Calculated properties

Within r2SCAN+U+rVV10, NiS2O6F2 (P-3) is found to have a C_V,m at 50 K of 35 J/(mol K), a C_V,m at 100 K of 82 J/(mol K), a C_V,m at 200 K of 141 J/(mol K), a C_V,m at 298 K of 177 J/(mol K), a C_V,m at 600 K of 233 J/(mol K) and a C_V,m at 1000 K of 257 J/(mol K).